Simulation summary

Crystal & Space group & Theory & Result \\
\hline
Ca2Pt3Au & R-3m & r2SCAN+rVV10 & unit cell volume (hexagonal axes) 341.4 Å³; number of formula units Z 3 \\
cubic DyCu4Ag & F-43m & r²SCAN & unit-cell volume 353.0 Å³; number of atoms in the cell 24 \\
barium monogermanide & Cmcm, No. 63 & r2SCAN+rVV10 & unit-cell volume 259.4 Å³; number of formula units Z 4 \\
Y$_{2}$NiPt$_{3}$Al$_{2}$ & P3m1, No. 156 & r²SCAN & conventional cell volume 145.4 Å³; number of atoms in the cell 8 \\
Cs$_{4}$AsP$_{5}$ & Cm, No. 8 & PBEsol+D3(BJ) & cell volume V 660.2 Å³; number of atoms in the cell 20; volume per atom 33.01 Å³ \\
fcc elemental lead & - & EAM (force field) & cell volume 121.2 Å³; number of atoms in the cell 4 \\
Na$_{4}$Pt$_{6}$Ga$_{7}$ & Im-3m, No. 229 & r²SCAN & volume of the conventional unit cell (Z = 2) 575.3 Å³ \\
CsNbOF4 & P4 & r2SCAN+rVV10 & conventional cell volume (Z = 1) 130.8 Å³ \\